Within r2SCAN+rVV10, AlBi2BrCl4Se2 in P-1, #2 is found to have an elastic stiffness C44 of 11.1 GPa, an elastic stiffness C55 of 8.8 GPa, an elastic stiffness C66 of 17.4 GPa, an elastic stiffness C14 of -1.7 GPa, an elastic stiffness C15 of -0.4 GPa and an elastic stiffness C16 of 7.6 GPa.
CaLaAuTe3 in Cmcm was studied in r2SCAN+rVV10, where its elastic stiffness C44 equals 6.4 GPa, its elastic stiffness C55 equals 20.7 GPa and its elastic stiffness C66 equals 17.0 GPa.
Within DFT-r2SCAN, Cd4KP3 in R-3m, #166 is found to have an elastic stiffness C11 of 99.3 GPa, an elastic stiffness C12 of 39.2 GPa, an elastic stiffness C13 of 21.5 GPa, an elastic stiffness C33 of 57.5 GPa, an elastic stiffness C44 of 21.0 GPa and an elastic stiffness C14 of 2.0 GPa.
AuGe4Pt2 in C2/m, #12 was studied in DFT-r2SCAN (remark: elastically unstable), where its elastic stiffness C46 equals -0.4 GPa.
Zn2Ta2O7 in C2/c was studied in DFT-r2SCAN (remark: elastically unstable), where its elastic stiffness C11 equals 204 GPa, its elastic stiffness C12 equals 77.2 GPa, its elastic stiffness C13 equals 83.4 GPa, its elastic stiffness C22 equals 81.3 GPa, its elastic stiffness C23 equals 42.3 GPa and its elastic stiffness C33 equals 125 GPa.
Within DFT-r2SCAN, HO7RbSe2Zn2 in P-1, #2 is found to have an elastic stiffness C24 of 4.3 GPa, an elastic stiffness C25 of -0.4 GPa, an elastic stiffness C26 of 2.8 GPa, an elastic stiffness C34 of 2.4 GPa, an elastic stiffness C35 of -0.9 GPa and an elastic stiffness C36 of 2.4 GPa.
CuS2O6F2 in P-1 was studied in r2SCAN+rVV10, where its elastic stiffness C11 equals 85.6 GPa, its elastic stiffness C12 equals 6.9 GPa, its elastic stiffness C13 equals 15.5 GPa, its elastic stiffness C22 equals 47.4 GPa, its elastic stiffness C23 equals 12.9 GPa and its elastic stiffness C33 equals 30.6 GPa.
Br12RhY7 in R-3, #148 was studied in r2SCAN+rVV10, where its elastic stiffness C15 equals -1.3 GPa.
Ti3MnNi2Al3 in P-62m was studied in DFT-r2SCAN, where its elastic stiffness C11 equals 244 GPa, its elastic stiffness C12 equals 119 GPa, its elastic stiffness C13 equals 99.7 GPa, its elastic stiffness C33 equals 188 GPa and its elastic stiffness C44 equals 55.5 GPa.
CaIn2Sn in P4/mmm, #123 was studied in DFT-r2SCAN, where its elastic stiffness C11 equals 66.2 GPa, its elastic stiffness C12 equals 36.7 GPa, its elastic stiffness C13 equals 33.9 GPa, its elastic stiffness C33 equals 64.3 GPa, its elastic stiffness C44 equals 16.4 GPa and its elastic stiffness C66 equals 23.0 GPa.
Within r2SCAN+rVV10, titanium tetrafluoride in P-1, #2 is found to have an elastic stiffness C24 of 3.8 GPa, an elastic stiffness C25 of 0.8 GPa, an elastic stiffness C26 of -1.3 GPa, an elastic stiffness C34 of -3.4 GPa, an elastic stiffness C35 of -2.2 GPa and an elastic stiffness C36 of -0.6 GPa.
B4Bi2Cu5O14 in P-1, #2 was studied in DFT-r2SCAN, where its elastic stiffness C44 equals 66.0 GPa, its elastic stiffness C55 equals 24.5 GPa, its elastic stiffness C66 equals 29.1 GPa, its elastic stiffness C14 equals 1.1 GPa, its elastic stiffness C15 equals -5.8 GPa and its elastic stiffness C16 equals -6.8 GPa.